Formula  Space group  Method  Remark  Result  lab value
KLiCrO4  Pna2_1  DFT (r2SCAN)  -  energy above hull 0.0 meV/atom; cohesive energy 4.62 eV/atom; density 2.60 g/cm³  -
SrFe2(PO4)2·2H2O  C2/m  r2SCAN+U  -  energy above hull 19 meV/atom; density 3.72 g/cm³  -
CsGeH  P2_1/m  r2SCAN+rVV10  -  energy above hull 17 meV/atom; cohesive energy 2.65 eV/atom; density 4.22 g/cm³  -
Cs2PdPu3O12  C2/m  DFT (r2SCAN)  -  energy above hull 72 meV/atom; cohesive energy 4.95 eV/atom; density 6.84 g/cm³; formation energy with spin-orbit coupling -2.299 eV/atom  -
Zn3FeCr8S16  R3m  DFT (r2SCAN)  -  energy above hull 0.0 meV/atom; cohesive energy 4.05 eV/atom; density 3.94 g/cm³  -
LiCr(PO4)(OH)  P-1  r2SCAN+U  -  energy above hull 0.0 meV/atom; density 3.33 g/cm³  -
La7AuBr12  P-1  r2SCAN+rVV10  -  energy above hull 43 meV/atom; cohesive energy 4.47 eV/atom; density 5.09 g/cm³; formation energy with spin-orbit coupling -1.918 eV/atom  -
AgF  P6_3/mcm  DFT (r2SCAN)  -  energy above hull 61 meV/atom; cohesive energy 2.97 eV/atom; density 6.63 g/cm³  AgF (Fm-3m): cohesive energy = 571 kJ/mol (heats of formation); AgF (rock salt (B1), Fm-3m): density = 7.076 g/cm³
In2HfBr5Cl  I4mm  r2SCAN+rVV10  -  energy above hull 12 meV/atom; cohesive energy 3.61 eV/atom; density 5.03 g/cm³; formation energy with spin-orbit coupling -1.301 eV/atom  -
K2MgNpSe4  P2/m  r2SCAN+rVV10  -  energy above hull 13 meV/atom; cohesive energy 4.00 eV/atom; density 4.93 g/cm³; formation energy with spin-orbit coupling -1.577 eV/atom  -
YHBr2  R3m  r2SCAN+rVV10  -  energy above hull 0.0 meV/atom; cohesive energy 4.17 eV/atom; density 4.69 g/cm³  -
Sr4OI6  P63mc  r2SCAN+rVV10  -  energy above hull 0.0 meV/atom; cohesive energy 3.95 eV/atom; density 4.90 g/cm³; formation energy with spin-orbit coupling -2.174 eV/atom  density = 4.94 g/cm³ (hexagonal, X-ray density)
Ag2NiTeO6  P-1  r2SCAN+U  -  energy above hull 105 meV/atom; density 6.92 g/cm³; formation energy with spin-orbit coupling -0.713 eV/atom  -
SrPdWO6  P312  DFT (r2SCAN)  -  energy above hull 86 meV/atom; cohesive energy 5.42 eV/atom; density 6.25 g/cm³; formation energy with spin-orbit coupling -1.987 eV/atom  -
SrTa2O6  P-31m  DFT (r2SCAN)  -  energy above hull 36 meV/atom; cohesive energy 7.12 eV/atom; density 6.98 g/cm³; formation energy with spin-orbit coupling -3.257 eV/atom  -
Ca6Ni2Au  Immm  DFT (r2SCAN)  -  energy above hull 81 meV/atom; cohesive energy 3.00 eV/atom; density 3.74 g/cm³; formation energy with spin-orbit coupling -0.201 eV/atom  -
MgH2Cl2  C2/m  r2SCAN+rVV10  -  energy above hull 8 meV/atom; cohesive energy 3.15 eV/atom; density 1.72 g/cm³  -
Cs2K2Cd3O5  P-1  DFT (r2SCAN)  -  energy above hull 0.0 meV/atom; cohesive energy 2.99 eV/atom; density 5.18 g/cm³  -
Mg2Ga2Te2S3  P-3m1  r2SCAN+rVV10  -  energy above hull 22 meV/atom; cohesive energy 3.69 eV/atom; density 4.16 g/cm³; formation energy with spin-orbit coupling -1.028 eV/atom  -
HfO2  Pbcn  DFT (r2SCAN)  -  energy above hull 27 meV/atom; cohesive energy 7.79 eV/atom; density 9.51 g/cm³; formation energy with spin-orbit coupling -3.771 eV/atom  HfO2 (monoclinic, P21/c): formation enthalpy = -1113 kJ/mol (298 K); HfO2 (phase not stated): cohesive energy = 7.815 eV per atom (heats of formation); HfO2 (tetragonal, P42/nmc): density = 10 g/cm³ (high-temperature form)
BaMg(CO3)2  R-3c  DFT (r2SCAN)  -  energy above hull 1 meV/atom; cohesive energy 5.93 eV/atom; density 3.83 g/cm³  BaMg(CO3)2 (norsethite): density = 3.84 g/cm³ (calculated from X-ray cell)
MnAl2I6Cl2  C2/m  r2SCAN+U+rVV10  -  energy above hull 18 meV/atom; density 3.89 g/cm³; formation energy with spin-orbit coupling -0.988 eV/atom  -
KBeAcF6  P21/m  DFT (r2SCAN)  -  energy above hull 35 meV/atom; cohesive energy 5.37 eV/atom; density 4.69 g/cm³; formation energy with spin-orbit coupling -3.877 eV/atom  -
TlHgIrCl6  P312  r2SCAN+rVV10  -  energy above hull 34 meV/atom; cohesive energy 2.94 eV/atom; density 5.32 g/cm³; formation energy with spin-orbit coupling -0.857 eV/atom  -
Rb3PmTb2Te6  C2/m  r2SCAN+rVV10  4f levels left out  energy above hull 1 meV/atom; density 5.50 g/cm³; formation energy with spin-orbit coupling -1.647 eV/atom  -
LiInSn2Cl6  R3  r2SCAN+rVV10  -  energy above hull 88 meV/atom; cohesive energy 3.19 eV/atom; density 3.35 g/cm³; formation energy with spin-orbit coupling -1.280 eV/atom  -
Sr2HgSbP  Cmc2_1  r2SCAN+rVV10  -  energy above hull 4 meV/atom; cohesive energy 3.18 eV/atom; density 5.92 g/cm³; formation energy with spin-orbit coupling -1.003 eV/atom  -
Ca4SnSe5  C2/m  r2SCAN+rVV10  -  energy above hull 30 meV/atom; cohesive energy 4.52 eV/atom; density 4.27 g/cm³; formation energy with spin-orbit coupling -1.931 eV/atom  -
CsPb2CeCl8  P2/m  r2SCAN+U  -  energy above hull 81 meV/atom; density 3.83 g/cm³  -
LaB12H12  P31c  DFT (r2SCAN)  -  energy above hull 0.0 meV/atom; cohesive energy 4.56 eV/atom; density 1.90 g/cm³  -
Ba2GdSbO6  R-3  DFT (r2SCAN)  -  energy above hull 0.0 meV/atom; cohesive energy 5.67 eV/atom; density 7.05 g/cm³; formation energy with spin-orbit coupling -2.901 eV/atom  Ba2GdSbO6 (Fm-3m): density = 7.054 g/cm³
Tl5At2Cl3  C2/m  r2SCAN+rVV10  -  energy above hull 39 meV/atom; density 6.96 g/cm³; formation energy with spin-orbit coupling -0.816 eV/atom  -